First-principles data

formula	space group	theory	result
monoclinic InNa5F8	C2/m	DFT-r2SCAN	unit cell volume (Z = 2) 407.7 Å³
tetragonal Li6C3Br2	I4/mmm	DFT-HSE06	unit cell volume 335.5 Å³; number of atoms in the cell 22
rhombohedral CrCaBr6	R-3	DFT-HSE06	unit cell volume (hexagonal axes) 700.7 Å³; number of atoms in the cell 24; volume per atom 29.20 Å³
tetragonal RhLaGe3	I4mm	DFT-r2SCAN	unit cell volume (Z = 2) 198.5 Å³
delafossite CoPdO2	-	DFT-PBEsol	unit cell volume (hexagonal axes, Z = 3) 121.0 Å³
TbS2	P21/c	DFT-r2SCAN	unit cell volume 243.7 Å³; number of atoms in the cell 12; volume per atom 20.31 Å³
Gd2CoSn4	Pnma	DFT-r2SCAN	unit cell volume 664.2 Å³; number of atoms in the cell 28
rhombohedral BaIn4As2	R-3m	DFT-PBEsol	unit cell volume (hexagonal axes, 21 atoms) 560.5 Å³
monoclinic AuAg2Pt3Ca3Sr3	C2	DFT-HSE06	unit cell volume 643.6 Å³; number of formula units Z 2; volume per atom 26.82 Å³
tetragonal HgZnSTe	P4/mmm	DFT-PBE	unit cell volume 93.97 Å³; number of formula units Z 1
orthorhombic Be4TeSe3	Amm2	GFN1-xTB (tight binding)	unit cell volume 306.3 Å³; number of atoms in the cell 16
BaCoRuAs2	I-4m2	r2SCAN+rVV10	unit cell volume 202.0 Å³; number of atoms in the cell 10